DFT results

Q: What does first-order quasi-harmonic phonons in HSE06 (with r2SCAN's k-mesh correction) give for Sc2 Se2 Te1 (Immm)?
A: The mean linear thermal expansion at 300 K by HSE06 is 10.7 10⁻⁶/K, the mean linear thermal expansion from 300 to 1000 K by HSE06 is 11.1 10⁻⁶/K, the mean Grüneisen parameter at 300 K by HSE06 is 0.96, the thermal pressure coefficient at 300 K by HSE06 is 1.40 MPa/K, the Reuss bulk modulus at 300 K by HSE06 is 43.0 GPa and the heat capacity at constant pressure at 300 K by HSE06 is 119.5 J/(mol K).

Task: estimate the r2SCAN+rVV10 result for Ag1 In1 Te3 Zn1 (Cm).
Answer: isochoric heat capacity (50 K) 74.4 J/(mol K), isochoric heat capacity (100 K) 118.2 J/(mol K), isochoric heat capacity (200 K) 140.4 J/(mol K), isochoric heat capacity (298 K) 145.2 J/(mol K), isochoric heat capacity (600 K) 148.8 J/(mol K) and isochoric heat capacity (1000 K) 149.4 J/(mol K)

Task: estimate the PBEsol+DMFT at 600 K with a fixed double counting result for Al1 Mn4 Ti4 (R$\bar{3}$) (double counting: fixed, bands: pbesol, kelvin: 600).
Answer: magnetic ions' share of the states at the poorer edge of the gap by DMFT, taken as 0 if there is no gap or a wide band sets it 0.00 % and electronic heat capacity coefficient by DMFT 80.1 mJ/(mol K²)

Q: What does r²SCAN give for WIr2 (Pnma)?
A: The energy above hull is 0.0 meV/atom, the cohesive energy is 7.77 eV/atom, the states at Fermi level is 0.25 per eV per atom, the unenhanced Sommerfeld coefficient is 1.74 mJ/(mol K²), the density is 21.5 g/cm³ and the formation energy with spin-orbit coupling is -0.362 eV/atom.

Task: estimate the r²SCAN result for Mn1 Rh2 Sc1 (Fm$\bar{3}$m).
Answer: energy above hull 14 meV/atom, cohesive energy 5.32 eV/atom, states at Fermi level 0.56 per eV per atom, unenhanced Sommerfeld coefficient 5.28 mJ/(mol K²) and density 8.34 g/cm³

Task: estimate the r2SCAN+rVV10 result for Ba8As5Te (I-4).
Answer: energy above hull 1 meV/atom, cohesive energy 4.01 eV/atom, states at Fermi level 0.84 per eV per atom, unenhanced Sommerfeld coefficient 27.6 mJ/(mol K²), density 5.31 g/cm³ and formation energy with spin-orbit coupling -1.470 eV/atom

Q: What does PBEsol+DMFT give for Al1 Fe2 Ir2 Sn1 Ti2 (P$\bar{4}$m2) (uniaxial [110] strain of -3%)?
A: The electronic heat capacity coefficient γ is 22.288 mJ/(mol K²).

Q: What does r²SCAN give for Ag1 Rh4 Zn5 (P4/mmm)?
A: The energy above hull is 23 meV/atom, the cohesive energy is 3.58 eV/atom, the states at Fermi level is 0.34 per eV per atom, the unenhanced Sommerfeld coefficient is 8.1 mJ/(mol K²) and the density is 10.25 g/cm³.

Task: estimate the r²SCAN result for Y2Pt3AlSi4 (P-4m2).
Answer: energy above hull 9 meV/atom, cohesive energy 5.82 eV/atom, states at Fermi level 0.26 per eV per atom, unenhanced Sommerfeld coefficient 6.1 mJ/(mol K²), density 8.73 g/cm³ and formation energy with spin-orbit coupling -1.063 eV/atom

Task: estimate the r²SCAN result for C1 Cr2 Hf2 Si2 (C2/m).
Answer: energy above hull 125 meV/atom, cohesive energy 5.76 eV/atom, states at Fermi level 0.59 per eV per atom, unenhanced Sommerfeld coefficient 9.80 mJ/(mol K²), density 8.96 g/cm³ and formation energy with spin-orbit coupling -0.519 eV/atom

Task: estimate the r²SCAN result for Ba3Au4 (R-3).
Answer: energy above hull 24 meV/atom, cohesive energy 3.61 eV/atom, states at Fermi level 0.62 per eV per atom, unenhanced Sommerfeld coefficient 10.22 mJ/(mol K²), density 9.27 g/cm³ and formation energy with spin-orbit coupling -0.750 eV/atom

Task: estimate the r2SCAN+rVV10 result for As1 Ga1 La4 Se2 (P2/m).
Answer: energy above hull 59 meV/atom, cohesive energy 5.30 eV/atom, states at Fermi level 0.29 per eV per atom, unenhanced Sommerfeld coefficient 5.44 mJ/(mol K²) and density 6.07 g/cm³

Q: What does r²SCAN give for Cr1 Ir2 Pd1 (R$\bar{3}$m)?
A: The energy above hull is 109 meV/atom, the cohesive energy is 5.57 eV/atom, the states at Fermi level is 0.84 per eV per atom, the unenhanced Sommerfeld coefficient is 7.92 mJ/(mol K²), the density is 16.03 g/cm³ and the formation energy with spin-orbit coupling is -0.114 eV/atom.

Task: estimate the r2SCAN+rVV10 result for Ca1 Sb2 Sr1 Zn1 (Cmc2$_1$).
Answer: isochoric heat capacity (50 K) 54.5 J/(mol K), isochoric heat capacity (100 K) 95.5 J/(mol K), isochoric heat capacity (200 K) 116.0 J/(mol K), isochoric heat capacity (298 K) 120.5 J/(mol K), isochoric heat capacity (600 K) 123.5 J/(mol K) and isochoric heat capacity (1000 K) 124.5 J/(mol K)

Task: estimate the r²SCAN result for Ni2PdSn (Fm-3m).
Answer: energy above hull 87 meV/atom, cohesive energy 4.34 eV/atom, states at Fermi level 0.55 per eV per atom, unenhanced Sommerfeld coefficient 5.24 mJ/(mol K²), density 10.35 g/cm³ and formation energy with spin-orbit coupling -0.175 eV/atom

Task: estimate the r2SCAN+rVV10 result for Ba3 Ca1 S4 (Cmmm).
Answer: vibrational entropy (50 K) 36.0 J/(mol K), vibrational entropy (100 K) 108.8 J/(mol K), vibrational entropy (200 K) 222.4 J/(mol K), vibrational entropy (298 K) 296.0 J/(mol K), vibrational entropy (600 K) 432.0 J/(mol K) and vibrational entropy (1000 K) 533.6 J/(mol K)

Task: estimate the r²SCAN result for Co1 Pt2 Ti1 (P4/mmm).
Answer: energy above hull 0.0 meV/atom, cohesive energy 5.95 eV/atom, states at Fermi level 0.25 per eV per atom, unenhanced Sommerfeld coefficient 2.32 mJ/(mol K²), density 14.71 g/cm³ and formation energy with spin-orbit coupling -0.752 eV/atom

Q: What does r²SCAN give for Ag2Au8Ge (P4/mmm)?
A: The energy above hull is 47 meV/atom, the cohesive energy is 3.36 eV/atom, the states at Fermi level is 0.29 per eV per atom, the unenhanced Sommerfeld coefficient is 7.6 mJ/(mol K²), the density is 15.65 g/cm³ and the formation energy with spin-orbit coupling is 0.005 eV/atom.

Task: estimate the r²SCAN result for Au1 Hf1 Pd1 Zr1 (P4mm).
Answer: energy above hull 12 meV/atom, cohesive energy 5.53 eV/atom, states at Fermi level 0.49 per eV per atom, unenhanced Sommerfeld coefficient 4.64 mJ/(mol K²), density 12.52 g/cm³ and formation energy with spin-orbit coupling -0.645 eV/atom

Task: estimate the r²SCAN result for half-Heusler ZrPdPb (F-43m).
Answer: isochoric heat capacity (50 K) 27.3 J/(mol K), isochoric heat capacity (100 K) 54.3 J/(mol K), isochoric heat capacity (200 K) 68.7 J/(mol K), isochoric heat capacity (298 K) 72.0 J/(mol K), isochoric heat capacity (600 K) 74.1 J/(mol K) and isochoric heat capacity (1000 K) 74.7 J/(mol K)

Q: What does r²SCAN give for K3 O3 Sb1 (P2$_1$3)?
A: The vibrational entropy (50 K) is 27.3 J/(mol K), the vibrational entropy (100 K) is 80.5 J/(mol K), the vibrational entropy (200 K) is 164.5 J/(mol K), the vibrational entropy (298 K) is 222.6 J/(mol K), the vibrational entropy (600 K) is 336.0 J/(mol K) and the vibrational entropy (1000 K) is 422.8 J/(mol K).

Task: estimate the PBEsol+DMFT result for Nb1 Ta3 W2 (P4/mmm).
Answer: electronic heat capacity coefficient γ 14.202 mJ/(mol K²)

Task: estimate the PBEsol+DMFT result for Al1 Au1 Ti1 (P6$_3$/mmc) (under biaxial strain of +0.75% in the (10$\bar{1}$0) plane).
Answer: electronic heat capacity coefficient γ 13.311 mJ/(mol K²)

Q: What does r²SCAN give for Ga7 Ge1 Sr2 (P$\bar{4}$m2)?
A: The energy above hull is 25 meV/atom, the cohesive energy is 3.18 eV/atom, the states at Fermi level is 0.20 per eV per atom, the unenhanced Sommerfeld coefficient is 4.7 mJ/(mol K²) and the density is 5.76 g/cm³.